Calculated properties

Task: estimate the r²SCAN result for Ni9AlSi2 [No. 123].
Answer: formation energy -0.43 eV per atom

Task: estimate the rev-vdW-DF2 result for Ge4OF6 [No. 146].
Answer: calculated band gap 3.87 eV

Q: What does r2SCAN with HSE06 band edges give for a Li atom occupying a Ca lattice site (Li_Ca) in CaMg3GeN4 [No. 8] (at the chemical potentials of the host's decomposition phases) (remark: further charges may be stable)?
A: The formation energy with Fermi level in mid gap is 1.69 eV.

Task: estimate the r²SCAN result for Sc2Cr2Co15 [No. 166].
Answer: plasma frequency 2.71 eV, rms Fermi velocity 1.98 ×10⁵ m/s, resistivity times mean free path 17.2 ×10⁻¹⁶ Ω m², lowest plasma frequency 2.69 eV, highest plasma frequency 2.71 eV and resistivity times mean free path along best axis 17.2 ×10⁻¹⁶ Ω m²

Task: estimate the r²SCAN result for WFeC [No. 62].
Answer: density 13.41 g/cm³, cohesive energy 6.53 eV/atom and states at Fermi level 0.40 per eV per atom

Q: What does r²SCAN give for MnFe2PtNi2 [No. 99] (under biaxial strain of +2% in the (001) plane, other dimensions fixed) (remark: doubtful)?
A: The net magnetic moment is 0.00 μB per atom.

Q: What does HSE give for D022 vanadium trialuminide [No. 139] (-1.6% uniaxial strain parallel to [100])?
A: The lowest optical phonon at the zone centre (negative if imaginary) is 229.0 cm⁻¹.

Q: What does r2SCAN+U give for Sr2MgNpO6 [No. 14]?
A: The mean Bader charge (Sr) is 1.63 e, the mean Bader charge (Mg) is 1.76 e, the mean Bader charge (Np) is 2.75 e and the mean Bader charge (O) is -1.29 e.